Compound  Symmetry  Theory  Result
Ta₅Ge₃(110) [I4/mcm] on Cd(0001) [P6₃/mmc]  -  r2SCAN+rVV10  interface separation energy 2.29 J m-2; shortest nearest-neighbor distance across the interface 2.85 Å; work function difference (Ta₅Ge₃ minus Cd) 0.324 eV
trigonal AlMgKBr₆  No. 163  r2SCAN + spin-orbit coupling  electronic band gap at the r2SCAN+SOC level 4.44 eV